r2SCAN+rVV10 gives CaPb₂Cl₆ (C2/m) a cell volume (18 atoms) of 521.4 Å³ and a volume per atom of 28.97 Å³.
SevenNet-l3i5 (machine-learned potential) gives Y₂ZnIn (P4/mmm) a cell volume (4 atoms) of 100.2 Å³.
r2SCAN predicts that CsNiS2 (Immm) has a cell volume (Z = 4) of 443.4 Å³.
HSE06 predicts that Bi₂NiO₆ (P4₂/mnm) has a cell volume of 223.9 Å³, a number of formula units Z of 2 and a volume per atom of 12.44 Å³.
rVV10 predicts that cubic Laves phase GdRh₂ has a cell volume (24 atoms) of 444.2 Å³.
r2SCAN predicts that Ca₅RhPd₄ (P4/mmm) has a cell volume of 210.3 Å³, a number of formula units Z of 1 and a volume per atom of 21.03 Å³.
r2SCAN+rVV10 predicts that RbGe₂Br₃Cl₂ (Ama2) has a cell volume of 986.6 Å³ and a number of atoms in the cell of 32.
PET-OMat-S (machine-learned potential) predicts that TiTaNbCo (F-43m) has a cell volume (16 atoms) of 249.7 Å³.
r2SCAN gives Sr2LaIrO6 (R-3) a cell volume (hexagonal axes, 30 atoms) of 444.3 Å³.
PBEsol gives AgHfVO₅ (C2/c) a cell volume of 465.0 Å³ and a number of formula units Z of 4.
MACE-MPA-0 (machine-learned potential) predicts that Lu₄N₂O₃ (C2/m) has a cell volume of 259.8 Å³ and a number of formula units Z of 2.
PBE predicts that AlBN₂ (Cm) has a cell volume of 73.17 Å³ and a number of formula units Z of 2.
PET-OMat-S (machine-learned potential) predicts that InAlAsSb (Pmm2) has a cell volume (4 atoms) of 118.7 Å³.
PET-OMat-S (machine-learned potential) gives HfReSi (P-62m) a cell volume of 143.0 Å³ and a number of formula units Z of 3.
r2SCAN gives Ag₁₇PdF₉ (P3m1) a cell volume (27 atoms) of 397.4 Å³ and a volume per atom of 14.72 Å³.
PBEsol+D3(BJ) gives In₂GaP₂As (P3m1) a cell volume of 142.8 Å³, a number of formula units Z of 1 and a volume per atom of 23.81 Å³.
r2SCAN gives Rb₂TiO₃ (Cmce) a cell volume of 956.6 Å³ and a number of formula units Z of 8.
PET-MAD-S 1.6+D3(BJ) (machine-learned potential) predicts that LiBi₃O₄At₂ (Amm2) has a cell volume of 427.8 Å³ and a number of atoms in the cell of 20.
PBEsol predicts that Sr₃SiO (Imma) has a cell volume of 496.5 Å³ and a number of formula units Z of 4.
PBEsol predicts that rutile GeO₂ (P4₂/mnm) has a cell volume of 56.55 Å³ and a number of formula units Z of 2.
CAM-B3LYP predicts that K3AlGa2O6 (C2/m) has a cell volume of 282.0 Å³ and a number of atoms in the cell of 24.
r2SCAN+rVV10 predicts that AlSi₂Bi (I4/mmm) has a cell volume of 361.4 Å³, a number of atoms in the cell of 16 and a volume per atom of 22.59 Å³.
PBEsol predicts that Ba4PtSI2 (P2/m) has a cell volume of 295.6 Å³, a number of formula units Z of 1 and a volume per atom of 36.95 Å³.
PBEsol predicts that Pd2Co8Ni (C2/m) has a cell volume (22 atoms) of 248.0 Å³.
r2SCAN gives MgHg2Zn3S6 (P3m1) a cell volume (Z = 1) of 265.4 Å³.
HSE06+D3(BJ) gives TaPtSSe₃ (P3m1) a cell volume (6 atoms) of 119.9 Å³ and a volume per atom of 19.99 Å³.
r2SCAN gives Li₄CoFeS₄ (P-42m) a cell volume (10 atoms) of 166.0 Å³.
PBEsol gives KMgBiI₆ (P312) a cell volume of 386.7 Å³ and a number of atoms in the cell of 9.
HSE06 predicts that InNbO₄ (P2/c) has a cell volume of 144.3 Å³, a number of atoms in the cell of 12 and a volume per atom of 12.03 Å³.
B3LYP predicts that portlandite (Ca(OH)₂) has a cell volume (5 atoms) of 58.10 Å³.
r2SCAN predicts that BaMgSi (P4/nmm) has a cell volume (6 atoms) of 169.9 Å³.
r2SCAN predicts that Zn₅Hg₃S₈ (P3m1) has a cell volume of 349.1 Å³, a number of formula units Z of 1 and a volume per atom of 21.82 Å³.